Computed values

| Compound | Symmetry | Method | Result |
|---|---|---|---|
| beta-trimagnesium diarsenide | - | DFT (LDA) | cell volume (5 atoms) 102.1 Å³ |
| LuZrCN | P4/mmm | DFT-r2SCAN | cell volume 52.48 Å³; number of atoms in the cell 4; volume per atom 13.12 Å³ |